DFT results

When alpha-LiMgP is calculated with DFT (r2SCAN), the unit-cell volume (Z = 4) is 215.5 Å³.
We ran DFT (r2SCAN) on NaCaCd4 in No. 216 and found that its unit-cell volume (Z = 4) is 591.6 Å³ and its volume per atom is 24.65 Å³.
We ran DFT (r2SCAN) on Nb4Os4SnSb3 in No. 215 and found that its unit-cell volume (12 atoms) is 238.9 Å³.
When SmTiO2S in P4/mmm is calculated with DFT (PBE), the unit-cell volume (Z = 1) is 76.10 Å³.
We ran hybrid DFT (HSE06) on Cd2O(CO3) in No. 62 and found that its unit-cell volume (Z = 4) is 370.4 Å³.
We ran r2SCAN+U on K2Na4Fe2O5 in No. 136 and found that its unit-cell volume (26 atoms) is 419.6 Å³ and its volume per atom is 16.14 Å³.
We ran PET-MAD-S 1.6 (machine-learned potential) on α-cristobalite germania in No. 92 and found that its unit-cell volume (Z = 4) is 176.5 Å³.
We ran DFT (PBEsol) on WGe2 (tungsten digermanide) in No. 139 and found that its unit-cell volume (Z = 2) is 89.57 Å³.
When alpha-germanium telluride is calculated with DFT-LDA, the unit-cell volume (hexagonal axes) is 156.4 Å³, the number of formula units Z is 3 and the volume per atom is 26.07 Å³.
We ran DFT (PBEsol) on rock salt lanthanum monosulfide and found that its unit-cell volume (Z = 4) is 195.4 Å³.
When AgAsSe in Pnma is calculated with r2SCAN+rVV10, the unit-cell volume is 301.1 Å³, the number of formula units Z is 4 and the volume per atom is 25.09 Å³.
We ran PET-OMat-S (machine-learned potential) on YNiC2 in No. 38 and found that its unit-cell volume is 97.49 Å³, its number of atoms in the cell is 8 and its volume per atom is 12.19 Å³.
We ran DFT (r2SCAN) on Mn4PbSb3 in Cmcm and found that its unit-cell volume is 706.6 Å³ and its number of atoms in the cell is 32.
When GeF4 (germanium tetrafluoride) in No. 217 is calculated with r2SCAN+D3(BJ) (remark: doubtful: two programs disagree under rVV10), the unit-cell volume (10 atoms) is 151.2 Å³.
We ran DFT (PBE) on ErRhAl in Pnma and found that its unit-cell volume (Z = 4) is 226.6 Å³.
We ran r2SCANh on AuI (gold(I) iodide) in No. 138 and found that its unit-cell volume (Z = 4) is 281.9 Å³.
We ran PBE+U on Li2GdLaSi3 in No. 63 and found that its unit-cell volume is 554.7 Å³, its number of formula units Z is 4 and its volume per atom is 19.81 Å³.
When KNa2AuSe2 in Pnnm is calculated with WC (remark: doubtful: it relaxed to a cell whose proportions differ from the given one's by over 8%), the unit-cell volume is 306.0 Å³ and the number of atoms in the cell is 12.
We ran DFT (PBEsol) on Ge4S2SeTe in No. 160 (remark: doubtful: it relaxed to a cell whose proportions differ from the given one's by over 8%) and found that its unit-cell volume (hexagonal axes) is 516.8 Å³ and its number of formula units Z is 3.
When In2O2ClBr in No. 25 is calculated with rVV10, the unit-cell volume is 125.8 Å³, the number of atoms in the cell is 6 and the volume per atom is 20.96 Å³.
We ran DFT (r2SCAN) on RbOsO4 in I41/a and found that its unit-cell volume (24 atoms) is 453.4 Å³.
We ran DFT (r2SCAN) on CsCr3O8 in No. 164 and found that its unit-cell volume is 204.1 Å³ and its number of atoms in the cell is 12.
We ran r2SCAN+rVV10 on Sc4SbTe3 in I4/mmm and found that its unit-cell volume is 402.6 Å³, its number of atoms in the cell is 16 and its volume per atom is 25.16 Å³.
We ran optB88-vdW on D022 hafnium trialuminide and found that its unit-cell volume (8 atoms) is 139.5 Å³.